Simulation summary

crystal & symmetry & method & result \\
\hline
HfZrSTeSe2 & Pm & r2SCAN+D3(BJ) & volume of the conventional unit cell 157.9 Å³; number of atoms in the cell 6 \\
SrMgSSe & No. 160 & DFT (r2SCAN) & volume of the conventional unit cell (hexagonal axes, Z = 3) 285.4 Å³ \\
(NH4)2FeF5·H2O & Pbcn & r2SCAN+U+rVV10 & volume of the conventional unit cell (76 atoms) 658.2 Å³ \\
UCu2As2 & P-3m1 & PET-OMat-S (machine-learned potential) & volume of the conventional unit cell (5 atoms) 93.69 Å³; volume per atom 18.74 Å³ \\
Cs$_{2}$BaCl$_{2}$Br$_{2}$ & No. 139 & mBEEF & volume of the conventional unit cell (Z = 2) 659.4 Å³; volume per atom 47.10 Å³ \\
1T-TiS2 & P-3m1 & HSE06+D3 & volume of the conventional unit cell (Z = 1) 57.75 Å³; volume per atom 19.25 Å³ \\
SrNdAl3O7 & Cmm2 & DFT (r2SCAN) & volume of the conventional unit cell 639.8 Å³; number of atoms in the cell 48 \\
TeS2 & P-3m1 & PET-OMat-S+D3(BJ) (machine-learned potential) & volume of the conventional unit cell 71.73 Å³; number of atoms in the cell 3 \\
Ti3Cu & Immm & DFT (r2SCAN) & volume of the conventional unit cell 124.7 Å³; number of atoms in the cell 8 \\
HgZnSiO$_{4}$ & No. 82 & DFT (r2SCAN) & volume of the conventional unit cell (14 atoms) 197.7 Å³ \\
CsNaPtP$_{2}$ & No. 63 & r2SCAN+rVV10 & volume of the conventional unit cell (Z = 4) 497.8 Å³; volume per atom 24.89 Å³ \\
δ-Pd$_{2}$Al$_{3}$ & - & WC & volume of the conventional unit cell 79.42 Å³; number of formula units Z 1 \\
WC-type RuC & - & DFT (r2SCAN) & volume of the conventional unit cell (2 atoms) 19.68 Å³ \\
Ba2CeCu3O7 & Pmmm & CHGNet 0.3.0 (machine-learned potential) & volume of the conventional unit cell (Z = 1) 181.8 Å³; volume per atom 13.98 Å³ \\
VW & No. 65 & DFT-PBEsol & volume of the conventional unit cell (Z = 2) 57.93 Å³ \\
hexagonal MnNiGe & - & SevenNet-0 (machine-learned potential) & volume of the conventional unit cell 75.52 Å³; number of formula units Z 2 \\